β-Tl2TeO3, Sb at the Te position, Δμ at the growth limit of lowest defect ΔHf by r2SCAN+rVV10 with HSE06 band edges (remark: further charges may be stable) → formation energy with Fermi level in mid gap 1.07 eV
orthorhombic Ba4AgAuO6 [Cmcm], F at the O position, Wyckoff position 8g (0.16, 0.4, 0.25), chemical potential limit giving the lowest defect formation energy by r2SCAN with HSE06 band edges (remark: further charges may be stable) → formation energy with Fermi level in mid gap 1.38 eV